Calculations on V$_{12}$Rh$_{3}$Ir (Pmmm) with r2SCAN yield a mean Bader charge (V) of 0.71 e, a mean Bader charge (Rh) of -2.02 e and a mean Bader charge (Ir) of -2.44 e. Calculations on CaGaNpCl$_{6}$ (P-31c) with r2SCAN+U yield a mean Bader charge (Ca) of 1.60 e, a mean Bader charge (Ga) of 0.80 e, a mean Bader charge (Np) of 2.12 e and a mean Bader charge (Cl) of -0.75 e.